First-principles data

According to HSE06+SOC, the interface of In$_{0.4375}$Ga$_{0.5625}$P with GaAs$_{0.6875}$P$_{0.3125}$, strained to GaAs (001) has an electron barrier from the first layer into the second of -0.029 eV, a hole barrier from the first layer into the second of -0.376 eV, a computed first layer's gap of 1.955 eV and a computed second layer's gap of 1.550 eV. At the a dielectric-dependent hybrid+SOC level, AgSbO3/LaGaO3 on LaGaO3(001) (remark: this method failed a lab check: barrier for electrons) shows an electron barrier from the first layer into the second of 3.997 eV. According to HSE06+SOC, the interface of Al$_{0.125}$Ga$_{0.875}$N with In$_{0.1875}$Al$_{0.1875}$Ga$_{0.625}$N, strained to ZnO (0001) has an electron barrier from the first layer into the second of -0.353 eV, a computed first layer's gap of 3.247 eV and a computed second layer's gap of 2.846 eV. According to a dielectric-dependent hybrid+SOC, the interface of β-AlGaO$_3$ with β-AlIn$_{0.5}$Ga$_{0.5}$O$_3$, strained to β-Ga$_2$O$_3$ ($\bar{2}$01) has an electron barrier from the first layer into the second of -0.520 eV, a computed first layer's gap of 6.054 eV and a computed second layer's gap of 5.128 eV. According to HSE06+SOC, the interface of InAs$_{0.75}$P$_{0.125}$Sb$_{0.125}$ with Al$_{0.25}$Ga$_{0.75}$As$_{0.25}$Sb$_{0.75}$, strained to GaAs$_{0.25}$Sb$_{0.75}$ (110) has an electron barrier from the first layer into the second of 0.857 eV, a hole barrier from the first layer into the second of -0.229 eV, a computed first layer's gap of 0.302 eV and a computed second layer's gap of 0.930 eV. At the HSE06+SOC level, the interface of GaSb with In$_{0.125}$Al$_{0.125}$Ga$_{0.75}$As$_{0.5}$Sb$_{0.5}$, strained to InP$_{0.875}$Sb$_{0.125}$ (001) shows an electron barrier from the first layer into the second of -0.376 eV, a hole barrier from the first layer into the second of 0.426 eV, a computed first layer's gap of 0.698 eV and a computed second layer's gap of 0.748 eV. At the HSE06+SOC level, Si0.53125Ge0.46875/Si0.1875Ge0.8125 on Si0.5Ge0.5(001) shows an electron barrier from the first layer into the second of 0.206 eV, a hole barrier from the first layer into the second of -0.349 eV, a computed first layer's gap of 0.955 eV and a computed second layer's gap of 0.812 eV. According to HSE06+SOC, the interface of In$_{0.6875}$Ga$_{0.3125}$Sb with In$_{0.5}$Al$_{0.5}$Sb, strained to In$_{0.6875}$Ga$_{0.3125}$Sb (001) has an electron barrier from the first layer into the second of 0.612 eV, a hole barrier from the first layer into the second of 0.207 eV, a computed first layer's gap of 0.096 eV and a computed second layer's gap of 0.916 eV. According to a dielectric-dependent hybrid+SOC, SrZrO3/LaScO3 on SrZrO3(001) (remark: this method failed a lab check: barrier for electrons) has an electron barrier from the first layer into the second of 0.710 eV. At the a dielectric-dependent hybrid+SOC level, the interface of K$_{0.5}$Na$_{0.5}$NbO$_3$ with PbTiO$_3$, strained to SrTiO$_3$ (001) (remark: this method failed a lab check: barrier for electrons) shows an electron barrier from the first layer into the second of 0.416 eV. At the HSE06+SOC level, the interface of In$_{0.3125}$Ga$_{0.6875}$As with In$_{0.875}$Al$_{0.125}$P, strained to In$_{0.3125}$Ga$_{0.6875}$As (001) shows an electron barrier from the first layer into the second of 0.392 eV, a hole barrier from the first layer into the second of 0.496 eV, a computed first layer's gap of 0.793 eV and a computed second layer's gap of 1.681 eV. At the HSE06+SOC level, the interface of Si$_{0.4375}$Ge$_{0.5625}$ with Ge, strained to Si$_{0.25}$Ge$_{0.75}$ (001) shows an electron barrier from the first layer into the second of 0.228 eV, a hole barrier from the first layer into the second of -0.378 eV, a computed first layer's gap of 0.855 eV and a computed second layer's gap of 0.704 eV. According to HSE06+SOC, the interface of Cd$_{0.875}$Mg$_{0.125}$S$_{0.625}$Te$_{0.375}$ with Hg$_{0.5625}$Cd$_{0.4375}$S$_{0.75}$Te$_{0.25}$, strained to GaSb (110) has an electron barrier from the first layer into the second of -0.800 eV, a hole barrier from the first layer into the second of -0.012 eV, a computed first layer's gap of 1.384 eV and a computed second layer's gap of 0.573 eV. At the a dielectric-dependent hybrid+SOC level, the interface of KNbO$_3$ with Ca$_{0.5}$Pb$_{0.5}$Zr$_{0.75}$Ti$_{0.25}$O$_3$, strained to Ca$_{0.5}$Pb$_{0.5}$Zr$_{0.75}$Ti$_{0.25}$O$_3$ (001) (remark: this method failed a lab check: barrier for electrons) shows an electron barrier from the first layer into the second of 1.296 eV. At the HSE06+SOC level, the interface of AlAs$_{0.1875}$Sb$_{0.8125}$ with In$_{0.625}$Ga$_{0.375}$Sb, strained to AlSb (001) shows an electron barrier from the first layer into the second of -0.529 eV, a hole barrier from the first layer into the second of -0.624 eV, a computed first layer's gap of 1.362 eV and a computed second layer's gap of 0.210 eV. At the a dielectric-dependent hybrid+SOC level, the interface of YGaO$_3$ with PbTiO$_3$, strained to CaTiO$_3$ (001) (remark: this method failed a lab check: barrier for electrons) shows an electron barrier from the first layer into the second of -2.47 eV.